Simulation summary

Crystal & Space group & Case & Functional & Result \\
\hline
TlNa$_{2}$Cl$_{3}$ & Immm & - & HSE06 hybrid DFT & min. optical phonon freq. at Γ (imag. as negative) -31.87 cm⁻¹ \\
Ca2AlF8 & C2/m & +3% shear strain between [100] and [010] & DFT (PBEsol) & min. optical phonon freq. at Γ (imag. as negative) 99.54 cm⁻¹ \\
Mg2SiGeAs4 & I-4 & - & HSE06 hybrid DFT & min. optical phonon freq. at Γ (imag. as negative) 80.16 cm⁻¹ \\
AlGa$_{4}$P$_{4}$As & I-4m2 & - & DFT (PBEsol) & min. optical phonon freq. at Γ (imag. as negative) 69.10 cm⁻¹ \\
MgNaRb$_{2}$F$_{6}$ & Fm-3m & - & r2SCAN meta-GGA & min. optical phonon freq. at Γ (imag. as negative) 90.48 cm⁻¹ \\
Co$_{2}$LiSi & Fm-3m & in the LiRh$_{2}$Si lattice & AM05 & min. optical phonon freq. at Γ (imag. as negative) 180.4 cm⁻¹ \\
CuZn$_{2}$ & P4/nmm & - & DFT (PBEsol) & min. optical phonon freq. at Γ (imag. as negative) 78.39 cm⁻¹ \\
A-La$_{2}$O$_{3}$ & - & biaxially strained by +1.6% in the (10-10) plane & DFT (PBEsol) & min. optical phonon freq. at Γ (imag. as negative) 100.8 cm⁻¹ \\
Sn$_{4}$Cu & Ccce & uniaxial ε_[010] = +2%, ε$_{⊥}$ = 0 & r2SCAN meta-GGA & min. optical phonon freq. at Γ (imag. as negative) 24.62 cm⁻¹ \\
GaRu$_{2}$Ge & Fm-3m & - & HSE06 hybrid DFT & min. optical phonon freq. at Γ (imag. as negative) 190.7 cm⁻¹ \\
LaSr$_{2}$NaS$_{4}$ & P2/m & - & HSE06 hybrid DFT & min. optical phonon freq. at Γ (imag. as negative) 76.14 cm⁻¹ \\
YAgO2 & P63/mmc & at 4 GPa & DFT (PBEsol) & min. optical phonon freq. at Γ (imag. as negative) 22.00 cm⁻¹; relative permittivity ε$_{r}$ (electronic contribution, averaged over directions) 5.231; orientationally averaged refractive index in the long-wavelength limit 2.287; birefringence (n$_{e}$ − n$_{o}$) -0.096 \\
HgAg$_{2}$GeTe$_{4}$ & I-42m & biaxially strained by +1% in the (100) plane & r2SCAN meta-GGA & min. optical phonon freq. at Γ (imag. as negative) 22.04 cm⁻¹ \\
ordered Si$_{0.5}$Ge$_{0.5}$ & P3m1 & under 6 GPa & B3LYP & min. optical phonon freq. at Γ (imag. as negative) 63.49 cm⁻¹ \\
Ca3Li2Zn2P4 & P-3m1 & - & DFT (PBEsol) & min. optical phonon freq. at Γ (imag. as negative) 63.24 cm⁻¹ \\
ordered GeS$_{0.2}$Se$_{0.2}$Te$_{0.6}$ & #8 & +1% biaxial strain in the (001) plane & HSE06 hybrid DFT & min. optical phonon freq. at Γ (imag. as negative) 36.89 cm⁻¹ \\
MnIrZrMg & F-43m & - & DFT (PBEsol) & min. optical phonon freq. at Γ (imag. as negative) 124.2 cm⁻¹ \\
Ni$_{3}$Pd$_{3}$Ge$_{2}$Si & P-62m & - & DFT (PBEsol) & min. optical phonon freq. at Γ (imag. as negative) 103.2 cm⁻¹; basal-plane resistivity due to electron-phonon scattering at room temperature 17.72 uOhm cm; ρ$_{ph}$(300 K) along c 15.83 uOhm cm; λ$_{ep}$ 0.215; electron mean free path at room temperature 11.91 nm \\
LuKO$_{2}$ & R-3m & - & HSE06 hybrid DFT & min. optical phonon freq. at Γ (imag. as negative) 100.5 cm⁻¹ \\
Co$_{4}$W$_{2}$NbZrTa$_{4}$ & Amm2 & biaxially strained by +1.5% in the (001) plane & PET-OMAD-S (machine-learned potential) & min. optical phonon freq. at Γ (imag. as negative) 79.49 cm⁻¹ \\
Na$_{2}$RbCs$_{3}$As$_{2}$ & P3m1 & - & PET-OMAD-S (machine-learned potential) & min. optical phonon freq. at Γ (imag. as negative) 38.36 cm⁻¹ \\
In$_{4}$PAsSb$_{2}$ & Pmm2 & biaxially strained by +0.5% in the (001) plane & PET-OMat-S+D3(BJ) (machine-learned potential) & min. optical phonon freq. at Γ (imag. as negative) 30.83 cm⁻¹ \\
SnMgO$_{3}$ & P2$_{1}$/m & -0.8% [010] uniaxial strain & DFT (PBEsol) & min. optical phonon freq. at Γ (imag. as negative) 89.88 cm⁻¹ \\
Mg2PbGePAs3 & P1 & on the lattice of Mg2SnPbPAs3 & DFT (PBEsol) & min. optical phonon freq. at Γ (imag. as negative) 60.11 cm⁻¹ \\